First-principles data

Al3O3N (space group R-3m) by r²SCAN -> depth of the self-trapped hole's level 2.11 eV, hole self-trapping energy 0.80 eV
TiSi5O12 (space group C2) by r²SCAN -> depth of the self-trapped hole's level 1.86 eV, hole self-trapping energy 0.67 eV